Computed values

## fcc Fe₂₃B₆
DFT-r2SCAN results
site-resolved magnetic moment (B): -0.22 μB

## Co₂CaSi₂N (space group I4/mmm, no. 139)
DFT-r2SCAN results
site-resolved magnetic moment (Co): 0.29 μB

## VMnCuS₄ (space group Imma, no. 74)
DFT-r2SCAN results
site-resolved magnetic moment (Cu): -0.15 μB
site-resolved magnetic moment (Mn): 3.45 μB
site-resolved magnetic moment (V): 1.60 μB

## LiMn3Br8 (space group R-3m)
r2SCAN+U+rVV10 results
site-resolved magnetic moment (Mn): 4.42 μB

## Pt₂Co (space group Pnma, no. 62)
DFT-r2SCAN results
site-resolved magnetic moment (Co): 2.27 μB

## Mn₂TaTi (space group P4/mmm, no. 123)
DFT-r2SCAN results
site-resolved magnetic moment (Ti): -0.39 μB
site-resolved magnetic moment (Ta): -0.23 μB
site-resolved magnetic moment (Mn): 0.75 μB

## Al₂ZrSc (space group Pmma, no. 51)
DFT-r2SCAN results
site-resolved magnetic moment (Sc): 0.21 μB

## RbLiAmO3 (space group Cmcm)
DFT-r2SCAN results
site-resolved magnetic moment (Am): 4.75 μB